RhSr3Ba3Sb2 (P-62m); r2SCAN; total spin moment: 0.00 μB per formula unit
palladium(II) selenite (C2/m); r2SCAN+rVV10; total magnetic moment: 0.00 μB/formula unit
Na2SbF6 (P42/mnm); r2SCAN; total spin moment per formula unit: 0.00 μB
K2MgPb6 (P-3m1); r2SCAN; total magnetization: 0.00 μB per formula unit
GaMn2Si (P4mm); r2SCAN; total spin moment: 0.00 μB/formula unit
caesium uranate (Cmmm); r2SCAN+rVV10; net magnetic moment: 0.00 μB/formula unit
ZnCuIrMn (F-43m); r2SCAN (remark: not the ground state); total spin moment: 4.16 μB/formula unit
PdPt2Te6 (P-31m); r2SCAN+rVV10; magnetic moment per formula unit: 0.00 μB
FeTcF6 (P-1); r2SCAN+U; total spin moment: 1.00 μB/formula unit
BiSn2Sc5 (I4/mcm); r2SCAN; net magnetic moment: 2.28 μB per formula unit
Cr2SO4F2 (C2/c); r2SCAN; net magnetic moment: 0.00 μB/formula unit
Nb2CN (R3m); r2SCAN; magnetic moment: 0.00 μB per formula unit